r²SCAN+rVV10 predicts that monoclinic Au1 F2 Sb1 [#5] has a cell volume V of 2536 Å³ and a number of atoms in the cell of 144. r2SCAN meta-GGA predicts that monoclinic F8 Ge3 [#12] has a unit cell volume (22 atoms) of 314.8 Å³. r2SCAN meta-GGA gives trigonal Ge1 H1 La1 Zn1 [#156] a conventional cell volume (4 atoms) of 70.08 Å³ and a volume per atom of 17.52 Å³. SevenNet-0 (machine-learned potential) gives Al3Si5N9O [Pbcm] a unit cell volume (Z = 4) of 753.2 Å³. DFT-LDA predicts that Cr5Co [Cmmm] has a volume of the conventional unit cell (12 atoms) of 129.0 Å³ and a volume per atom of 10.75 Å³. r²SCAN+D4 gives trigonal ordered Ga0.5Al0.5N [#156] a cell volume of 43.23 Å³, a number of atoms in the cell of 4 and a volume per atom of 10.81 Å³. PET-OMat-S (machine-learned potential) predicts that L12 Pd3Fe has a unit-cell volume of 58.76 Å³ and a number of formula units Z of 1. PET-OMat-S (machine-learned potential) gives monoclinic In1 O4 Ru1 [#14] a volume of the conventional unit cell (Z = 2) of 144.7 Å³ and a volume per atom of 12.06 Å³. PET-OMat-S (machine-learned potential) predicts that orthorhombic Al1 Ga1 In1 Sb3 [#44] has a unit cell volume (Z = 2) of 386.1 Å³. r2SCAN meta-GGA gives tetragonal N1 Ti1 V1 [#129] a cell volume V (6 atoms) of 65.88 Å³. r2SCAN meta-GGA gives SrAg2Ga6 [Immm] a volume of the unit cell of 371.3 Å³ and a number of atoms in the cell of 18. r2SCAN meta-GGA gives hexagonal C2 Cr1 Ti1 [#194] a conventional cell volume of 72.88 Å³ and a number of atoms in the cell of 8. DFT (PBEsol) predicts that rhombohedral Cd5 F5 Li1 O3 [#160] has a cell volume (hexagonal axes) of 625.7 Å³ and a number of atoms in the cell of 42. DFT (PBE) predicts that cubic Nb1 Ti1 V4 [#216] has a volume of the conventional unit cell (Z = 4) of 361.2 Å³. r²SCAN+rVV10 predicts that hexagonal LiAsF6·3H2O [#186] has a conventional cell volume (34 atoms) of 313.1 Å³. SevenNet-0 (machine-learned potential) gives Ca2Hf7O16 [R-3] a unit cell volume (hexagonal axes, 75 atoms) of 927.7 Å³. r2SCAN meta-GGA gives orthorhombic Ir1 Ni1 [#59] a volume of the unit cell (4 atoms) of 49.93 Å³. r²SCAN+rVV10 predicts that rock-salt strontium monoselenide has a unit cell volume of 243.3 Å³ and a number of atoms in the cell of 8. HSEsol predicts that Be8Si8Sb15Se [C2] has a cell volume V of 1509 Å³, a number of formula units Z of 2 and a volume per atom of 23.58 Å³. DFT (PBEsol) gives orthorhombic Al1 As1 In3 P1 Sb2 [#38] a conventional cell volume of 466.2 Å³ and a number of formula units Z of 2. r2SCAN meta-GGA gives monoclinic Al2 Ga1 In3 Sb6 [#8] a conventional cell volume (Z = 2) of 769.7 Å³. SevenNet-0 (machine-learned potential) predicts that cubic Cr1 O6 Sn1 Sr2 [#225] has a volume of the unit cell of 512.2 Å³, a number of atoms in the cell of 40 and a volume per atom of 12.81 Å³. r²SCAN+D3(BJ) predicts that β-indium(II) selenide has a conventional cell volume (Z = 4) of 237.5 Å³. DFT (PBE) predicts that B2 ScRu [Pm-3m] has a cell volume V of 33.10 Å³ and a number of formula units Z of 1. r2SCAN meta-GGA gives hexagonal Ca1 Ir1 [#194] a cell volume (4 atoms) of 96.92 Å³ and a volume per atom of 24.23 Å³. r2SCAN meta-GGA predicts that Ti2AuC [P63/mmc] has a conventional cell volume (8 atoms) of 110.7 Å³. r2SCAN meta-GGA gives hexagonal Pt1 Sr1 Zn4 [#187] a unit-cell volume of 110.2 Å³ and a number of formula units Z of 1. rSCAN predicts that tetragonal Sb1 Sc2 Te1 [#123] has a unit cell volume (4 atoms) of 101.8 Å³ and a volume per atom of 25.45 Å³. r2SCAN meta-GGA predicts that EuZr4(PO4)6 [R-3] has a volume of the conventional unit cell (hexagonal axes, 105 atoms) of 1550 Å³. r2SCAN meta-GGA predicts that orthorhombic Ca3 Pd3 Pt1 [#63] has a unit-cell volume of 609.8 Å³ and a number of formula units Z of 4. PET-OMat-S (machine-learned potential) predicts that tetragonal SiTe2 (silicon ditelluride) [#122] has a conventional cell volume (12 atoms) of 429.9 Å³. r2SCAN meta-GGA predicts that orthorhombic P1 Sc2 Se1 [#59] has a volume of the conventional unit cell (8 atoms) of 156.9 Å³.